{"formula": "zinkosite (zinc sulfate)", "case": "O vacancy defect (VO), site 8d at 0.12 0.07 0.33", "xc": "r²SCAN with HSE06 band edges", "remark": "further charges may be stable; By its imaginary polar vibration the perfect crystal would distort at 0 K, and these numbers are for the undistorted form", "E_ZPL (electron capture, initial charge +2) [eV]": 3.76, "classical CC-diagram barrier to nonradiative electron trapping by a defect of charge +2 [eV]": 0.00}
{"formula": "CoSn(BO₃)₂(0001) slab", "sg": "R3̄", "case": "terminated by a half layer of Co over BO₃, from the bulk band edges", "xc": "r²SCAN+U", "E_vac − E_CBM [eV]": 2.23}
{"formula": "B₂₄.₉Si₁₀.₃Y₇.₇O₃₂.₆N₂₄.₆ glass", "xc": "r²SCAN+rVV10", "remark": "a learned potential made the glass", "high-frequency dielectric constant": 3.21, "ε(0)": 7.76}
{"formula": "Ca2Ag7", "sg": "Cmcm", "xc": "r²SCAN", "shear modulus μ [GPa]": 26.3, "Young's modulus [GPa]": 70.4, "Poisson ratio (ν)": 0.34, "calculated density [g/cc]": 7.53, "bulk modulus −V(∂P/∂V) [GPa]": 71.4, "universal anisotropy index (5G_V/G_R + K_V/K_R − 6)": 0.08}
{"formula": "Y₅Si₃ on top of InGaP₂(001)", "xc": "r²SCAN with HSE06 band edges", "remark": "this method failed its lab check", "φ_Bn [eV]": 0.73, "φ_Bp [eV]": 1.00}
{"formula": "Cd3BeTe4", "sg": "I-42m", "xc": "r²SCAN+rVV10", "valence-band hole effective mass within the ab plane [m_0]": 0.55, "hole effective mass along c [m_0]": 0.54}
{"formula": "NaLiAlF5", "sg": "C2/c", "xc": "r²SCAN", "conduction-band effective mass at 6° from [101̄] [m_0]": 0.61, "m_e* perpendicular to that axis [m_0]": 0.62}
{"formula": "Ce₃Ni₂B₂N₃", "sg": "I4/mmm", "xc": "r²SCAN", "shear modulus μ [GPa]": 92.3, "Young's modulus [GPa]": 232, "Poisson ratio (ν)": 0.26, "calculated density [g/cc]": 7.71, "bulk modulus −V(∂P/∂V) [GPa]": 159, "universal anisotropy index (5G_V/G_R + K_V/K_R − 6)": 0.20}